Within r2SCAN+rVV10, Mn2TiS6 (space group P-3m1) is found to have a ratio of bulk modulus to shear modulus of 1.43, a longitudinal sound velocity of 4.70 km s⁻¹, a transverse elastic wave velocity v_t of 2.83 km s⁻¹, an average sound velocity of 3.13 km s⁻¹, a Debye temperature θ_D of 352 K and a minimum phonon thermal conductivity of 0.82 W/m-K. Within r2SCAN+U, PdMnTeO6 (space group P-31c) is found to have a ratio of bulk modulus to shear modulus of 2.06, a longitudinal sound velocity of 5.93 km s⁻¹, a transverse elastic wave velocity v_t of 3.22 km s⁻¹, an average sound velocity of 3.59 km s⁻¹, a Debye temperature θ_D of 472 K and a minimum phonon thermal conductivity of 1.3 W/m-K. Within r2SCAN+rVV10, TaTi2S6 (space group C2/m) (remark: metallic, and in good metals electrons carry most of the heat) is found to have a ratio of bulk modulus to shear modulus of 1.82, a longitudinal sound velocity of 4.15 km s⁻¹, a transverse elastic wave velocity v_t of 2.34 km s⁻¹, an average sound velocity of 2.60 km s⁻¹, a Debye temperature θ_D of 286 K and a minimum phonon thermal conductivity of 0.67 W/m-K. InZnMg6 (space group P4/mmm) was studied in r²SCAN (remark: metallic, and in good metals electrons carry most of the heat), where its ratio of bulk modulus to shear modulus equals 2.05, its longitudinal sound velocity equals 4.82 km s⁻¹, its transverse elastic wave velocity v_t equals 2.62 km s⁻¹, its average sound velocity equals 2.92 km s⁻¹, its Debye temperature θ_D equals 315 K and its minimum phonon thermal conductivity equals 0.74 W/m-K. BaAlBO3F2 (space group P63/m) was studied in r²SCAN, where its ratio of bulk modulus to shear modulus equals 1.79, its longitudinal sound velocity equals 5.55 km s⁻¹, its transverse elastic wave velocity v_t equals 3.14 km s⁻¹, its average sound velocity equals 3.49 km s⁻¹, its Debye temperature θ_D equals 452 K and its minimum phonon thermal conductivity equals 1.2 W/m-K. Within r²SCAN, URb2O4 (space group I4/mmm) is found to have a ratio of bulk modulus to shear modulus of 2.19, a longitudinal sound velocity of 4.00 km s⁻¹, a transverse elastic wave velocity v_t of 2.13 km s⁻¹, an average sound velocity of 2.38 km s⁻¹, a Debye temperature θ_D of 266 K and a minimum phonon thermal conductivity of 0.65 W/m-K. Within r2SCAN+rVV10, C28H24CoN4O10 (space group P-1) is found to have a ratio of bulk modulus to shear modulus of 2.22, a longitudinal sound velocity of 4.46 km s⁻¹, a transverse elastic wave velocity v_t of 2.37 km s⁻¹, an average sound velocity of 2.64 km s⁻¹, a Debye temperature θ_D of 376 K and a minimum phonon thermal conductivity of 1.2 W/m-K. Mn2Cu3Sr4O4S4 (space group Ibam) was studied in r²SCAN (remark: metallic, and in good metals electrons carry most of the heat), where its ratio of bulk modulus to shear modulus equals 1.67, its longitudinal sound velocity equals 5.72 km s⁻¹, its transverse elastic wave velocity v_t equals 3.30 km s⁻¹, its average sound velocity equals 3.66 km s⁻¹, its Debye temperature θ_D equals 432 K and its minimum phonon thermal conductivity equals 1.1 W/m-K. Within r2SCAN+U, TiNaP2O7 (space group P21/c) is found to have a ratio of bulk modulus to shear modulus of 1.85, a longitudinal sound velocity of 6.21 km s⁻¹, a transverse elastic wave velocity v_t of 3.48 km s⁻¹, an average sound velocity of 3.87 km s⁻¹, a Debye temperature θ_D of 498 K and a minimum phonon thermal conductivity of 1.4 W/m-K. Within r2SCAN+rVV10, ZnAuRh2Ba4 (space group P-6m2) (remark: metallic, and in good metals electrons carry most of the heat) is found to have a ratio of bulk modulus to shear modulus of 4.55, a longitudinal sound velocity of 2.27 km s⁻¹, a transverse elastic wave velocity v_t of 0.94 km s⁻¹, an average sound velocity of 1.06 km s⁻¹, a Debye temperature θ_D of 94 K and a minimum phonon thermal conductivity of 0.21 W/m-K. AuPt2Pd4 (space group C2/m) was studied in r²SCAN (remark: metallic, and in good metals electrons carry most of the heat), where its ratio of bulk modulus to shear modulus equals 4.18, its longitudinal sound velocity equals 4.05 km s⁻¹, its transverse elastic wave velocity v_t equals 1.73 km s⁻¹, its average sound velocity equals 1.95 km s⁻¹, its Debye temperature θ_D equals 234 K and its minimum phonon thermal conductivity equals 0.68 W/m-K. ordered ZnGa0.5Al0.5 (space group C2/m) was studied in r²SCAN (remark: metallic, and in good metals electrons carry most of the heat), where its ratio of bulk modulus to shear modulus equals 4.07, its longitudinal sound velocity equals 4.23 km s⁻¹, its transverse elastic wave velocity v_t equals 1.82 km s⁻¹, its average sound velocity equals 2.06 km s⁻¹, its Debye temperature θ_D equals 246 K and its minimum phonon thermal conductivity equals 0.71 W/m-K. Tl3PO4 (space group P63) was studied in r²SCAN, where its ratio of bulk modulus to shear modulus equals 1.28, its longitudinal sound velocity equals 1.98 km s⁻¹, its transverse elastic wave velocity v_t equals 1.22 km s⁻¹, its average sound velocity equals 1.35 km s⁻¹, its Debye temperature θ_D equals 148 K and its minimum phonon thermal conductivity equals 0.33 W/m-K. Zr4ON (space group C2/c) was studied in r²SCAN (remark: metallic, and in good metals electrons carry most of the heat), where its ratio of bulk modulus to shear modulus equals 3.21, its longitudinal sound velocity equals 5.68 km s⁻¹, its transverse elastic wave velocity v_t equals 2.67 km s⁻¹, its average sound velocity equals 3.00 km s⁻¹, its Debye temperature θ_D equals 354 K and its minimum phonon thermal conductivity equals 0.96 W/m-K. Ga4Cu2Mg3 (space group C2/m) was studied in r²SCAN (remark: metallic, and in good metals electrons carry most of the heat), where its ratio of bulk modulus to shear modulus equals 2.41, its longitudinal sound velocity equals 4.56 km s⁻¹, its transverse elastic wave velocity v_t equals 2.36 km s⁻¹, its average sound velocity equals 2.64 km s⁻¹, its Debye temperature θ_D equals 307 K and its minimum phonon thermal conductivity equals 0.79 W/m-K. Ho6MnTe2 (space group P-62m) was studied in r2SCAN+rVV10 (remark: metallic, and in good metals electrons carry most of the heat), where its ratio of bulk modulus to shear modulus equals 1.68, its longitudinal sound velocity equals 3.47 km s⁻¹, its transverse elastic wave velocity v_t equals 2.00 km s⁻¹, its average sound velocity equals 2.22 km s⁻¹, its Debye temperature θ_D equals 222 K and its minimum phonon thermal conductivity equals 0.47 W/m-K. YSc3Pt2 (space group Pmc21) was studied in r²SCAN (remark: metallic, and in good metals electrons carry most of the heat), where its ratio of bulk modulus to shear modulus equals 3.44, its longitudinal sound velocity equals 4.05 km s⁻¹, its transverse elastic wave velocity v_t equals 1.85 km s⁻¹, its average sound velocity equals 2.09 km s⁻¹, its Debye temperature θ_D equals 224 K and its minimum phonon thermal conductivity equals 0.56 W/m-K. Within r²SCAN, Zn2Pd3Ti (space group P4/mmm) (remark: metallic, and in good metals electrons carry most of the heat) is found to have a ratio of bulk modulus to shear modulus of 2.65, a longitudinal sound velocity of 5.08 km s⁻¹, a transverse elastic wave velocity v_t of 2.54 km s⁻¹, an average sound velocity of 2.85 km s⁻¹, a Debye temperature θ_D of 349 K and a minimum phonon thermal conductivity of 0.95 W/m-K. ordered Zr0.5Ti0.5Ga (space group P4/mmm) was studied in r²SCAN (remark: metallic, and in good metals electrons carry most of the heat), where its ratio of bulk modulus to shear modulus equals 1.61, its longitudinal sound velocity equals 5.54 km s⁻¹, its transverse elastic wave velocity v_t equals 3.23 km s⁻¹, its average sound velocity equals 3.58 km s⁻¹, its Debye temperature θ_D equals 413 K and its minimum phonon thermal conductivity equals 1.0 W/m-K. Cu7Ni5Ca (space group Imm2) was studied in r²SCAN (remark: metallic, and in good metals electrons carry most of the heat), where its ratio of bulk modulus to shear modulus equals 2.37, its longitudinal sound velocity equals 5.31 km s⁻¹, its transverse elastic wave velocity v_t equals 2.76 km s⁻¹, its average sound velocity equals 3.09 km s⁻¹, its Debye temperature θ_D equals 397 K and its minimum phonon thermal conductivity equals 1.1 W/m-K. Pt2Mg4Y (space group P42/mnm) was studied in r²SCAN (remark: metallic, and in good metals electrons carry most of the heat), where its ratio of bulk modulus to shear modulus equals 2.77, its longitudinal sound velocity equals 3.95 km s⁻¹, its transverse elastic wave velocity v_t equals 1.95 km s⁻¹, its average sound velocity equals 2.19 km s⁻¹, its Debye temperature θ_D equals 240 K and its minimum phonon thermal conductivity equals 0.59 W/m-K. α-KNO3 (space group Pnma) was studied in r²SCAN, where its ratio of bulk modulus to shear modulus equals 2.16, its longitudinal sound velocity equals 3.84 km s⁻¹, its transverse elastic wave velocity v_t equals 2.05 km s⁻¹, its average sound velocity equals 2.29 km s⁻¹, its Debye temperature θ_D equals 274 K and its minimum phonon thermal conductivity equals 0.71 W/m-K. Within r²SCAN, Al2Pd8Nb (space group C2/m) (remark: metallic, and in good metals electrons carry most of the heat) is found to have a ratio of bulk modulus to shear modulus of 3.14, a longitudinal sound velocity of 5.05 km s⁻¹, a transverse elastic wave velocity v_t of 2.39 km s⁻¹, an average sound velocity of 2.68 km s⁻¹, a Debye temperature θ_D of 325 K and a minimum phonon thermal conductivity of 0.90 W/m-K. Cu2PdMg3 (space group P-3m1) was studied in r²SCAN (remark: metallic, and in good metals electrons carry most of the heat), where its ratio of bulk modulus to shear modulus equals 2.32, its longitudinal sound velocity equals 4.93 km s⁻¹, its transverse elastic wave velocity v_t equals 2.58 km s⁻¹, its average sound velocity equals 2.89 km s⁻¹, its Debye temperature θ_D equals 345 K and its minimum phonon thermal conductivity equals 0.91 W/m-K. Within r²SCAN, SnIr4La2Si3 (space group P-4m2) (remark: metallic, and in good metals electrons carry most of the heat) is found to have a ratio of bulk modulus to shear modulus of 2.50, a longitudinal sound velocity of 4.81 km s⁻¹, a transverse elastic wave velocity v_t of 2.46 km s⁻¹, an average sound velocity of 2.75 km s⁻¹, a Debye temperature θ_D of 310 K and a minimum phonon thermal conductivity of 0.77 W/m-K. InCa3O (space group P63/mmc) was studied in r²SCAN (remark: metallic, and in good metals electrons carry most of the heat), where its ratio of bulk modulus to shear modulus equals 2.04, its longitudinal sound velocity equals 4.54 km s⁻¹, its transverse elastic wave velocity v_t equals 2.47 km s⁻¹, its average sound velocity equals 2.76 km s⁻¹, its Debye temperature θ_D equals 285 K and its minimum phonon thermal conductivity equals 0.64 W/m-K. Within r²SCAN, Pt2BiO6 (space group P-31m) (remark: metallic, and in good metals electrons carry most of the heat) is found to have a ratio of bulk modulus to shear modulus of 2.29, a longitudinal sound velocity of 4.78 km s⁻¹, a transverse elastic wave velocity v_t of 2.51 km s⁻¹, an average sound velocity of 2.81 km s⁻¹, a Debye temperature θ_D of 359 K and a minimum phonon thermal conductivity of 1.0 W/m-K. Within r2SCAN+rVV10, C5H10ClN3 (space group P21/c) is found to have a ratio of bulk modulus to shear modulus of 2.65, a longitudinal sound velocity of 4.13 km s⁻¹, a transverse elastic wave velocity v_t of 2.07 km s⁻¹, an average sound velocity of 2.32 km s⁻¹, a Debye temperature θ_D of 330 K and a minimum phonon thermal conductivity of 1.0 W/m-K. CuHo2B4O10 (space group P21/c) was studied in r²SCAN, where its ratio of bulk modulus to shear modulus equals 1.74, its longitudinal sound velocity equals 7.52 km s⁻¹, its transverse elastic wave velocity v_t equals 4.29 km s⁻¹, its average sound velocity equals 4.77 km s⁻¹, its Debye temperature θ_D equals 683 K and its minimum phonon thermal conductivity equals 2.1 W/m-K. Within r²SCAN, AlZn2Sc2 (space group P4/mbm) (remark: metallic, and in good metals electrons carry most of the heat) is found to have a ratio of bulk modulus to shear modulus of 2.19, a longitudinal sound velocity of 5.51 km s⁻¹, a transverse elastic wave velocity v_t of 2.94 km s⁻¹, an average sound velocity of 3.28 km s⁻¹, a Debye temperature θ_D of 370 K and a minimum phonon thermal conductivity of 0.91 W/m-K. Within r²SCAN, GaZn5Y6 (space group Cmmm) (remark: metallic, and in good metals electrons carry most of the heat) is found to have a ratio of bulk modulus to shear modulus of 1.66, a longitudinal sound velocity of 4.61 km s⁻¹, a transverse elastic wave velocity v_t of 2.66 km s⁻¹, an average sound velocity of 2.96 km s⁻¹, a Debye temperature θ_D of 311 K and a minimum phonon thermal conductivity of 0.69 W/m-K. LaGa3 (space group C2/m) was studied in r²SCAN (remark: metallic, and in good metals electrons carry most of the heat), where its ratio of bulk modulus to shear modulus equals 1.43, its longitudinal sound velocity equals 4.60 km s⁻¹, its transverse elastic wave velocity v_t equals 2.77 km s⁻¹, its average sound velocity equals 3.06 km s⁻¹, its Debye temperature θ_D equals 328 K and its minimum phonon thermal conductivity equals 0.73 W/m-K.